Task: estimate the HSE result for AcHgIO6 (P312).
Answer: calculated bandgap energy 3.13 eV

When unstrained ZnSnAs2 (chalcopyrite, I-42d) is measured, the band gap is 0.73 eV (at Γ).
Task: estimate the HSE12s result for chalcopyrite ZnSnAs2 (I-42d) (+1% biaxial strain in the (001) plane, other dimensions held).
Answer: calculated bandgap energy 0.71 eV

Q: What does HSE give for tetragonal Rh₅Zn₄Si (P4/mmm, no. 123)?
A: The calculated bandgap energy is 0.00 eV.

As measured, CaO (Fm-3m) has a band gap of 7.0 eV.
Q: What does HSE give for rock-salt CaO (Fm-3m)?
A: The calculated bandgap energy is 5.33 eV.